Crystal; Symmetry; Case; experiment; Method; Result
Na₂PO₂N; Cmc2₁; -; -; DFT (r2SCAN); "N NQCC (absolute value) 2.97 MHz; frequency of the uppermost N NQR line 2.51 MHz"
AlInSb₂; P-4m2; Sb-121 Moessbauer spectrometry; -; r2SCAN+rVV10; "Sb Mössbauer isomer shift with respect to InSb 0.97 mm/s; eQV_zz(Sb) 1.26 mm/s; principal component of the electric field gradient at the antimony site -2.88 ×10²¹ V/m²; electric field gradient asymmetry η at the antimony nucleus 0.67"
GeTe2; I-42d; -; GeTe2 (phase not stated): optical gap 0.82 eV (film, annealed at 100 °C, partly crystallised, Tauc plot); hybrid DFT (HSE06); computed band gap 0.79 eV
CrEuTeO₆; P-31c; at T = 600 K; -; DFT (r2SCAN); "frequency at 50% cumulative lattice thermal conductivity for 100 nm grains 80 cm^-1; frequency at 90% cumulative lattice thermal conductivity for 100 nm grains 313 cm^-1"
TiMnNiAl; F-43m; at 600 K; -; DFT (r2SCAN); "median heat-carrier MFP 17 nm; median group velocity vg of the heat carriers 3.6 km s⁻¹; median relaxation time τ of the heat carriers 6.2 ps"
NbPd6Au; P4/mmm; -; -; DFT (r2SCAN); incompressibility 189 GPa
Al₃MnHf₃Ge₂; P-62m; -; -; DFT (r2SCAN); "mean atoms-in-molecules (AIM) charge on Hf 1.36 e; mean atoms-in-molecules (AIM) charge on Mn -3.40 e; mean atoms-in-molecules (AIM) charge on Al 1.34 e; mean atoms-in-molecules (AIM) charge on Ge -2.34 e"
(001) ZnIr₂Zr surface; P4/mmm; -; -; DFT (r2SCAN); electron work function 3.03 eV